Calculated properties

Within Boltzmann equation in r2SCAN+rVV10, ordered W₀.₅Mo₀.₅S₂ (P-6m2, #187) (temperature: 300) is found to have a mean lattice thermal conductivity in r2SCAN with dispersion forces at 300 K of 93.2 W/(m K), a lattice thermal conductivity in its worst direction at 300 K by the Boltzmann equation in r2SCAN of 1.60 W/(m K), a ratio of the best direction's lattice thermal conductivity to the worst's at 300 K by the Boltzmann equation in r2SCAN of 87.03, a mean width of the phonons, as a share of their frequency, at 300 K by the Boltzmann equation in r2SCAN of 0.18 % and a share of the lattice thermal conductivity that is tunnelling between modes at 300 K by the Boltzmann equation in r2SCAN of 0.05 %.

CsAg₃Hg₂SnAs₄Se₁₂ (P1, #1) (temperature: 300) was studied in Boltzmann equation in r2SCAN+rVV10, where its mean lattice thermal conductivity in r2SCAN with dispersion forces at 300 K equals 0.23 W/(m K), its lattice thermal conductivity in its worst direction at 300 K by the Boltzmann equation in r2SCAN equals 0.21 W/(m K), its ratio of the best direction's lattice thermal conductivity to the worst's at 300 K by the Boltzmann equation in r2SCAN equals 1.19, its mean width of the phonons, as a share of their frequency, at 300 K by the Boltzmann equation in r2SCAN equals 6.53 % and its share of the lattice thermal conductivity that is tunnelling between modes at 300 K by the Boltzmann equation in r2SCAN equals 58.28 %.